Q: What does r2SCAN meta-GGA give for Fe7Ni5 in P4/mmm?
A: The shear modulus G is 58 GPa and the E-modulus is 159 GPa.

Q: What does r2SCAN meta-GGA give for ZrNbSi in P4/nmm?
A: The shear modulus G is 54.6 GPa, the E-modulus is 147 GPa, the Poisson's ratio is 0.35, the density is 6.46 g cm⁻³, the hydrostatic bulk modulus is 158 GPa and the Ranganathan–Ostoja-Starzewski anisotropy index is 23.

Q: What does r2SCAN+U give for Cu5FeSc4Al2O13 in P-6m2?
A: The shear modulus G is 51 GPa and the E-modulus is 138 GPa.

Task: estimate the r2SCAN+U result for CuFeO(PO4) in Pnma.
Answer: shear modulus G 58 GPa and E-modulus 153 GPa